* Ga₃CuSc₂ [Pmm2, #25]: r2SCAN meta-GGA number of 4p electrons per gallium atom in filled states 2.5, centre of gravity of the occupied Ga 4p states with respect to the Fermi energy -3.12 eV
* SnBaTe₂F [P4/nmm, #129]: r²SCAN+rVV10 number of 5p electrons per barium atom in filled states 6.0, centre of gravity of the occupied Ba 5p states with respect to the Fermi energy -12.36 eV, number of 5s electrons per tin atom in filled states 1.7, centre of gravity of the occupied Sn 5s states with respect to the Fermi energy -6.72 eV, number of 5p electrons per tin atom in filled states 2.0, centre of gravity of the occupied Sn 5p states with respect to the Fermi energy -3.83 eV
* Ag₂NaBr₄ [Imma, #74]: r²SCAN+rVV10 number of 4d electrons per silver atom in filled states 9.8, centre of gravity of the occupied Ag 4d states with respect to the Fermi energy -3.00 eV, number of 4p electrons per bromine atom in filled states 5.5, centre of gravity of the occupied Br 4p states with respect to the Fermi energy -2.34 eV
* Zr₆As₂N [C2/m, #12]: r2SCAN meta-GGA number of 2p electrons per nitrogen atom in filled states 4.1, centre of gravity of the occupied N 2p states with respect to the Fermi energy -4.91 eV
* W3O7F [Cmmm]: r²SCAN+U number of 5d electrons per tungsten atom in filled states 3.2, centre of gravity of the occupied W 5d states with respect to the Fermi energy -6.00 eV, number of 2p electrons per oxygen atom in filled states 4.9, centre of gravity of the occupied O 2p states with respect to the Fermi energy -5.71 eV, number of 2p electrons per fluorine atom in filled states 5.6, centre of gravity of the occupied F 2p states with respect to the Fermi energy -6.90 eV
* ZnBi₄O₉ [P2/c, #13]: r2SCAN meta-GGA number of 2p electrons per oxygen atom in filled states 5.0, occupied O 2p band center relative to the valence band maximum -2.38 eV
* ZnCo₃Mn₂ [Cmmm, #65]: r2SCAN meta-GGA number of 3d electrons per manganese atom in filled states 5.8, centre of gravity of the occupied Mn 3d states with respect to the Fermi energy -2.02 eV, number of 3d electrons per cobalt atom in filled states 7.9, centre of gravity of the occupied Co 3d states with respect to the Fermi energy -1.97 eV, number of 3d electrons per zinc atom in filled states 9.9, centre of gravity of the occupied Zn 3d states with respect to the Fermi energy -7.30 eV
* SrAs₂O₆ [P6₃/mcm, #193]: r2SCAN meta-GGA number of 4s electrons per arsenic atom in filled states 0.7, occupied As 4s band center relative to the valence band maximum -9.03 eV, number of 4p electrons per arsenic atom in filled states 1.2, occupied As 4p band center relative to the valence band maximum -4.89 eV, number of 2p electrons per oxygen atom in filled states 5.0, occupied O 2p band center relative to the valence band maximum -2.10 eV
* SnZrSc₆ [P4/mmm, #123]: r2SCAN meta-GGA number of 5p electrons per tin atom in filled states 3.4, centre of gravity of the occupied Sn 5p states with respect to the Fermi energy -2.50 eV
* Sc5Se8 [C2/m]: r²SCAN+rVV10 number of 3d electrons per scandium atom in filled states 1.7, number of 4p electrons per selenium atom in filled states 4.7, centre of gravity of the occupied Se 4p states with respect to the Fermi energy -1.90 eV
* AlGaIr₂Mn₂Ti₂ [C222, #21]: r2SCAN meta-GGA number of 4s electrons per gallium atom in filled states 1.2, occupied Ga 4s band center relative to the valence band maximum -7.83 eV, number of 4p electrons per gallium atom in filled states 2.8, occupied Ga 4p band center relative to the valence band maximum -3.80 eV, number of 3p electrons per aluminum atom in filled states 2.7, occupied Al 3p band center relative to the valence band maximum -3.73 eV
* CoLa₆Cl₁₁ [P4₂/n, #86]: r²SCAN+rVV10 number of 5d electrons per lanthanum atom in filled states 1.7, occupied La 5d band center relative to the valence band maximum -3.17 eV, number of 4f electrons per lanthanum atom in filled states 0.2, occupied La 4f band center relative to the valence band maximum -2.63 eV, number of 3d electrons per cobalt atom in filled states 7.8, occupied Co 3d band center relative to the valence band maximum -1.48 eV
* (NH₄)₃P₃O₆N₃H₃·H₂O [P2₁, #4]: r²SCAN+rVV10 number of 3p electrons per phosphorus atom in filled states 1.3, occupied P 3p band center relative to the valence band maximum -5.53 eV, number of 2p electrons per oxygen atom in filled states 5.0, occupied O 2p band center relative to the valence band maximum -2.60 eV, number of 2p electrons per nitrogen atom in filled states 4.4, occupied N 2p band center relative to the valence band maximum -5.64 eV
* Zr2Ru3Sb2 [R3m]: r2SCAN meta-GGA number of 5p electrons per antimony atom in filled states 3.4, occupied Sb 5p band center relative to the valence band maximum -4.33 eV
* GdBi3Cr4O12 [Pm]: r²SCAN+U number of 5d electrons per gadolinium atom in filled states 1.2, occupied Gd 5d band center relative to the valence band maximum -3.88 eV, number of 4f electrons per gadolinium atom in filled states 7.1, occupied Gd 4f band center relative to the valence band maximum -3.54 eV, number of 6s electrons per bismuth atom in filled states 1.8, occupied Bi 6s band center relative to the valence band maximum -8.78 eV
* PtRh₂Mo₂ [C2/c, #15]: r2SCAN meta-GGA number of 4d electrons per molybdenum atom in filled states 5.1, centre of gravity of the occupied Mo 4d states with respect to the Fermi energy -2.85 eV, number of 4d electrons per rhodium atom in filled states 8.2, centre of gravity of the occupied Rh 4d states with respect to the Fermi energy -3.18 eV, number of 5d electrons per platinum atom in filled states 8.8, centre of gravity of the occupied Pt 5d states with respect to the Fermi energy -4.27 eV
* Hg₅Cs₂ [C2/m, #12]: r2SCAN meta-GGA number of 5p electrons per cesium atom in filled states 6.0, centre of gravity of the occupied Cs 5p states with respect to the Fermi energy -10.36 eV, number of 5d electrons per mercury atom in filled states 10, centre of gravity of the occupied Hg 5d states with respect to the Fermi energy -7.56 eV
* Sr3GaSb [C2/m]: r²SCAN+rVV10 number of 5p electrons per antimony atom in filled states 4.9, centre of gravity of the occupied Sb 5p states with respect to the Fermi energy -1.88 eV
* Ga₂Au₂AgCa [P-3m1, #164]: r2SCAN meta-GGA number of 4d electrons per silver atom in filled states 9.8, centre of gravity of the occupied Ag 4d states with respect to the Fermi energy -5.05 eV, number of 5d electrons per gold atom in filled states 9.6, centre of gravity of the occupied Au 5d states with respect to the Fermi energy -5.13 eV, number of 4s electrons per gallium atom in filled states 1.5, centre of gravity of the occupied Ga 4s states with respect to the Fermi energy -6.44 eV
* CrTlAsO₆ [C2, #5]: r2SCAN meta-GGA number of 6s electrons per thallium atom in filled states 0.8, occupied Tl 6s band center relative to the valence band maximum -6.40 eV, number of 6p electrons per thallium atom in filled states 0.7, occupied Tl 6p band center relative to the valence band maximum -4.63 eV, number of 3d electrons per chromium atom in filled states 3.9, occupied Cr 3d band center relative to the valence band maximum -3.14 eV
* Ca2ReN3 [C2/c]: r2SCAN meta-GGA number of 5d electrons per rhenium atom in filled states 4.8, centre of gravity of the occupied Re 5d states with respect to the Fermi energy -5.47 eV, number of 2p electrons per nitrogen atom in filled states 4.3, centre of gravity of the occupied N 2p states with respect to the Fermi energy -4.51 eV
* RhLaAs₂ [R-3m, #166]: r2SCAN meta-GGA number of 5d electrons per lanthanum atom in filled states 2.1, number of 4f electrons per lanthanum atom in filled states 0.2, centre of gravity of the occupied La 4f states with respect to the Fermi energy -1.94 eV, number of 4d electrons per rhodium atom in filled states 8.2, centre of gravity of the occupied Rh 4d states with respect to the Fermi energy -3.18 eV, number of 4s electrons per arsenic atom in filled states 1.5
* Au9Zn4 [I4/m]: r2SCAN meta-GGA number of 5d electrons per gold atom in filled states 9.8, centre of gravity of the occupied Au 5d states with respect to the Fermi energy -4.78 eV, number of 3d electrons per zinc atom in filled states 10, centre of gravity of the occupied Zn 3d states with respect to the Fermi energy -7.81 eV
* C10H8AgClN2 [C2/c]: r²SCAN+rVV10 number of 1s electrons per hydrogen atom in filled states 0.7, occupied H 1s band center relative to the valence band maximum -6.92 eV, number of 3p electrons per chlorine atom in filled states 5.7, occupied Cl 3p band center relative to the valence band maximum -2.22 eV